Computed values

With r2SCAN meta-GGA, we obtain for FeAl<sub>5</sub> [I4/mcm, No. 140] a unit cell volume (Z = 4) of 376.1 Å³ and a volume per atom of 15.67 Å³. With DFT-LDA, we obtain for niobium phosphide [I4<sub>1</sub>md, No. 109] a unit cell volume of 123.0 Å³, a number of formula units Z of 4 and a volume per atom of 15.37 Å³. Calculations on Er<sub>3</sub>Mn<sub>4</sub>As<sub>4</sub> [Pmmm, No. 47] with DFT (PBE) yield a unit cell volume (Z = 1) of 197.2 Å³. Calculations on Ag<sub>2</sub>P<sub>2</sub>O<sub>7</sub> [C2/m, No. 12] with r2SCAN meta-GGA yield a unit cell volume (Z = 2) of 316.4 Å³. Calculations on Ag<sub>2</sub>Cd<sub>2</sub>SnSe<sub>5</sub> [C2/m, No. 12] with r2SCAN+rVV10 yield a unit cell volume of 444.4 Å³, a number of atoms in the cell of 20 and a volume per atom of 22.22 Å³. With MACE-MPA-0 (machine-learned potential), we obtain for BaRuAs [P4/nmm, No. 129] a unit cell volume of 173.4 Å³ and a number of atoms in the cell of 6. Calculations on Cu2Ni3O5 [C2/m] with r2SCAN meta-GGA yield a unit cell volume of 187.8 Å³ and a number of atoms in the cell of 20. With r2SCAN meta-GGA, we obtain for ordered Ta<sub>0.5</sub>Nb<sub>2.5</sub>Ru [I4/mmm, No. 139] a unit cell volume (16 atoms) of 267.5 Å³. Calculations on germanium disulfide [P4<sub>2</sub>/nmc, No. 137] with r2SCAN+D3(BJ) yield a unit cell volume of 132.6 Å³ and a number of atoms in the cell of 6. With LC-ωPBE, we obtain for ordered Ga<sub>0.5</sub>Al<sub>0.5</sub>P<sub>0.25</sub>As<sub>0.75</sub> [P3m1, No. 156] a unit cell volume of 170.6 Å³ and a number of atoms in the cell of 8. Calculations on Rb2Cd2SSe2 [C2/m] with optB88-vdW yield a unit cell volume (Z = 2) of 442.8 Å³ and a volume per atom of 31.63 Å³. With r2SCAN+U, we obtain for Rb<sub>2</sub>Pu<sub>3</sub>O<sub>8</sub>(TeO<sub>3</sub>)<sub>2</sub> [P-1, No. 2] a unit cell volume of 375.7 Å³ and a number of formula units Z of 1.